Nb12Al3Sb (Pmmm, No. 47); r2SCAN; mean Bader charge (Nb) 0.14 e; mean Bader charge (Al) -0.15 e; mean Bader charge (Sb) -1.22 e
CsZnScSe3 (Cmcm); r²SCAN+rVV10; mean Bader charge (Cs) 0.81 e; mean Bader charge (Zn) 0.73 e; mean Bader charge (Sc) 1.82 e; mean Bader charge (Se) -1.12 e
Ni3IrSi2 (Pmc21); r2SCAN; mean Bader charge (Ni) -0.22 e; mean Bader charge (Ir) -0.99 e; mean Bader charge (Si) 0.83 e
SrCaNiGa (R3m, No. 160); r²SCAN+rVV10; mean Bader charge (Sr) 1.06 e; mean Bader charge (Ca) 0.91 e; mean Bader charge (Ni) -1.15 e; mean Bader charge (Ga) -0.82 e
MgPt4Al3 (Pmma, No. 51); r2SCAN; mean Bader charge (Mg) 1.64 e; mean Bader charge (Pt) -1.98 e; mean Bader charge (Al) 2.09 e
Hf2ZrNi9 (P4/mmm); r2SCAN; mean Bader charge (Hf) 1.62 e; mean Bader charge (Zr) 1.59 e; mean Bader charge (Ni) -0.54 e
MgFeF4 (Cmmm, No. 65); r²SCAN+U; mean Bader charge (Mg) 1.80 e; mean Bader charge (Fe) 1.61 e; mean Bader charge (F) -0.85 e
Ba4InTe5 (I4, No. 79); r²SCAN+rVV10; mean Bader charge (Ba) 1.41 e; mean Bader charge (In) 0.70 e; mean Bader charge (Te) -1.26 e
C10H26IKN2O6 (P-1); r²SCAN+rVV10; mean Bader charge (K) 0.90 e; mean Bader charge (C) 0.53 e; mean Bader charge (O) -1.28 e; mean Bader charge (N) -1.04 e; mean Bader charge (H) 0.16 e; mean Bader charge (I) -0.73 e
ScRh2Ge2 (I4/mmm); r2SCAN; mean Bader charge (Sc) 1.65 e; mean Bader charge (Rh) -0.69 e; mean Bader charge (Ge) -0.13 e
Ag3ZrCl7 (Cm, No. 8); r²SCAN+rVV10; mean Bader charge (Ag) 0.60 e; mean Bader charge (Zr) 2.43 e; mean Bader charge (Cl) -0.61 e
Ti2Nb4C3Sb3 (C2/c, No. 15); r2SCAN; mean Bader charge (Ti) 1.50 e; mean Bader charge (Nb) 1.34 e; mean Bader charge (C) -1.94 e; mean Bader charge (Sb) -0.85 e
Ca6Ag2Ga (Fmmm, No. 69); r2SCAN; mean Bader charge (Ca) 1.17 e; mean Bader charge (Ag) -2.35 e; mean Bader charge (Ga) -2.31 e
NaTeBr4 (Cccm, No. 66); r²SCAN+rVV10; mean Bader charge (Na) 0.87 e; mean Bader charge (Te) 1.02 e; mean Bader charge (Br) -0.47 e
BeIn2Br4 (P21/m); r²SCAN+rVV10; mean Bader charge (Be) 1.68 e; mean Bader charge (In) 0.76 e; mean Bader charge (Br) -0.80 e
Cu2TiSb (P4/mmm); r2SCAN; mean Bader charge (Cu) -0.33 e; mean Bader charge (Ti) 1.27 e; mean Bader charge (Sb) -0.61 e
Ta2CuP (P21/m); r2SCAN; mean Bader charge (Ta) 1.12 e; mean Bader charge (Cu) -0.80 e; mean Bader charge (P) -1.44 e
Ca2Pt7AlSi3 (I-4m2); r2SCAN; mean Bader charge (Ca) 1.44 e; mean Bader charge (Pt) -1.23 e; mean Bader charge (Al) 2.03 e; mean Bader charge (Si) 1.23 e
Ba2CaAg6 (P6/mmm, No. 191); r2SCAN; mean Bader charge (Ba) 1.26 e; mean Bader charge (Ca) 1.44 e; mean Bader charge (Ag) -0.66 e
La4AgAu3 (Pmm2, No. 25); r2SCAN; mean Bader charge (La) 1.45 e; mean Bader charge (Ag) -1.20 e; mean Bader charge (Au) -1.54 e
CaPd2P (Pnma); r2SCAN; mean Bader charge (Ca) 1.40 e; mean Bader charge (Pd) -0.41 e; mean Bader charge (P) -0.57 e
Zr5Rh6Zn (Immm, No. 71); r2SCAN; mean Bader charge (Zr) 1.62 e; mean Bader charge (Rh) -1.38 e; mean Bader charge (Zn) 0.19 e
Sr2AgAu6Ge (C2/m, No. 12); r2SCAN; mean Bader charge (Sr) 1.51 e; mean Bader charge (Ag) -0.03 e; mean Bader charge (Au) -0.55 e; mean Bader charge (Ge) 0.32 e
BaPbGeS4 (P21/m); r²SCAN+rVV10; mean Bader charge (Ba) 1.53 e; mean Bader charge (Pb) 1.14 e; mean Bader charge (Ge) 1.42 e; mean Bader charge (S) -1.02 e